## Sc-Pt-In compound Sc₃Pt₈In₁₉ (P6₃/mmc)
r2SCAN meta-GGA results
net magnetic moment: 0.00 μB/formula unit

## rubidium beryllium vanadium sulfide (Rb₂BeVS₄) (Fddd)
r2SCAN+rVV10 results
net magnetic moment: 1.00 μB/formula unit

## SrReO3N (P41)
HSE06 hybrid DFT results
net magnetic moment: 0.00 μB/formula unit

## magnesium scandium sulfide (MgSc₆S₈) (R3m)
r2SCAN meta-GGA results
net magnetic moment: 0.00 μB/formula unit

## manganese iron chromium sulfide (MnFeCr₄S₈) (F4̄3m)
HSE03 results
remark: not the ground state
net magnetic moment: 21.0 μB/formula unit

## double perovskite Ba₂NiWO₆
PBEsol+U results
remark: other calculations of this phase find no net moment
net magnetic moment: 2.0 μB/formula unit

## Cu3Ge (Fm-3m)
r2SCAN meta-GGA results
net magnetic moment: 0.00 μB/formula unit

## Sm11Ni4In9 (Cmmm)
r2SCAN+rVV10 results
remark: 4f moments left out
net magnetic moment: 0.00 μB/formula unit